[HSE06] ScGa3N4 (Pmn21): calculated Eg (direct) = 3.79 eV
[a learned potential, which relaxed it where DFT didn't] Y2Rh4PbBi (P4/mmm): relaxed volume (MLIP only) = 18.37 Å³ per atom, energy of formation from structural optimisation using only a machine-learning force field = -0.619 eV per atom, energy relative to competing phases after MLIP-only relaxation = 9 meV per atom
[r²SCAN] Fe4Ir4B (P4/mmm): density ρ = 14.53 g/cm³, decomposition energy (negative if stable) = 124 meV per atom, E_coh = 6.02 eV per atom, total DOS at the Fermi energy = 0.48 per eV per atom
[PET-MAD-S 1.6+D3(BJ) (machine-learned potential)] SnSSe (P3m1), sheet, 2 layers: cleaving energy = 0.32 J m⁻²
[r²SCAN] Sr2PbMoO6 (Cmc21): mean atomic volume = 18.6 Å³ per atom
[r²SCAN] Ba2Be2HfO6 (C222): calculated Eg (direct) = 4.59 eV
[r2SCAN+U] Li2MnSiO4 (dilithium manganese silicate) (Pc): magnetization M = 0.00 μB/atom
[PBEsol] ZnCd3S4 (P-43m): bulk modulus B0 = 65 GPa
[r²SCAN] Li2MgGe3 (P2/m): magnetization M = 0.00 μB/atom
[PBE] rock salt columbium carbide (Fm-3m): electronic DOS in a window of about ±0.2 eV centered on the Fermi energy = 0.372 states/eV per atom, mean magnitude of the group velocity on the Fermi surface = 7.988 10⁵ m/s, isotropic shear modulus μ (Hill approximation) = 202.9 GPa, modulus of elasticity (Hill average) = 497.4 GPa, C11 = 662.5 GPa, C12 = 121.8 GPa [measured: shear modulus 188 GPa (B1, 300 K), Young's modulus 580 GPa, C11 620 GPa (rock salt, single crystal), C12 200 GPa (rock salt, single crystal)]
[r2SCAN+rVV10] KLiO2 (Cmme): enthalpy of formation = -1.39 eV per atom
[r²SCAN] Be(BF4)F (P212121): density ρ = 2.38 g/cm³, decomposition energy (negative if stable) = 8 meV per atom, E_coh = 5.26 eV per atom